First-principles data

compound & symmetry & functional & result \\
\hline
simple cubic antimony & - & r2SCAN meta-GGA & unit cell volume (1 atom) 29.40 Å³; volume per atom 29.40 Å³ \\
AlGaSb2 & P-4m2 & GGA-PBE & unit cell volume 120.5 Å³; number of formula units Z 1 \\
tetragonal ZrPdAg$_{2}$ & I4/mmm & r2SCAN meta-GGA & unit cell volume (Z = 2) 140.0 Å³ \\
Si2CGe & Pm & GGA-PBEsol & unit cell volume (8 atoms) 122.5 Å³ \\
SrMg2Pd & Cmcm & r2SCAN meta-GGA & unit cell volume (Z = 4) 406.6 Å³ \\
CaAu2AgZn2 & P-3m1 & SevenNet-l3i5 (machine-learned potential) & unit cell volume 117.2 Å³; number of formula units Z 1 \\
tetragonal NiF$_{4}$ (nickel tetrafluoride) & I4$_{1}$md & r²SCAN+U & unit cell volume (Z = 4) 213.8 Å³ \\
cubic HgTaO$_{3}$ & Pm$\bar{3}$m & GGA-PBEsol & unit cell volume (Z = 1) 64.07 Å³ \\
TlGeF3 & P21/m & rev-vdW-DF2 & unit cell volume 197.3 Å³; number of formula units Z 2; volume per atom 19.73 Å³ \\
Pd2CuSn & Fm-3m & SevenNet-l3i5 (machine-learned potential) & unit cell volume (16 atoms) 253.8 Å³ \\
monoclinic In$_{4}$Al$_{4}$N$_{2}$As$_{5}$P & Cm & r2SCAN meta-GGA & unit cell volume 686.7 Å³; number of formula units Z 2; volume per atom 21.46 Å³ \\
orthorhombic KCu$_{2}$F$_{5}$ & Cmmm & r2SCAN meta-GGA & unit cell volume 204.3 Å³; number of atoms in the cell 16; volume per atom 12.77 Å³ \\
tetragonal NbPt$_{3}$ & I4/mmm & GGA-PBEsol & unit cell volume (8 atoms) 122.6 Å³ \\
monoclinic La$_{2}$Ag$_{2}$O$_{5}$ & C2/m & r2SCAN meta-GGA & unit cell volume (18 atoms) 273.7 Å³ \\
tetragonal Re$_{11}$Pd$_{2}$Al$_{7}$ & P4/mmm & GGA-PBE & unit cell volume 290.4 Å³; number of formula units Z 1 \\
rhombohedral PbSnSb$_{2}$ & R3m & PET-OMAD-S+D3(BJ) (machine-learned potential) & unit cell volume (hexagonal axes, Z = 3) 453.1 Å³ \\
MnVO4 & Imma & r²SCAN+U & unit cell volume (24 atoms) 253.2 Å³ \\
NaBF4 & I-4 & GGA-PBE & unit cell volume (Z = 2) 267.8 Å³ \\
hexagonal BaCuIn & P$\bar{6}$m2 & PET-MAD-S 1.6 (machine-learned potential) & unit cell volume 90.27 Å³; number of atoms in the cell 3; volume per atom 30.09 Å³ \\
orthorhombic K$_{2}$Na$_{2}$HfTe$_{4}$ & C222 & rev-vdW-DF2 & unit cell volume 724.8 Å³; number of atoms in the cell 18 \\
orthorhombic CdSnAs$_{2}$ (cadmium tin arsenide) & Pbam & r²SCAN+rVV10 & unit cell volume 453.0 Å³; number of atoms in the cell 16 \\
orthorhombic Ba$_{2}$CuF$_{6}$ & Cmce & GGA-PBEsol & unit cell volume 538.7 Å³; number of atoms in the cell 36 \\
orthorhombic Ga$_{2}$S$_{3}$ (gallium(III) sulfide) & Imm2 & HSE06 hybrid DFT & unit cell volume (10 atoms) 223.0 Å³ \\
PdSeS & P3m1 & rev-vdW-DF2 & unit cell volume (3 atoms) 55.26 Å³ \\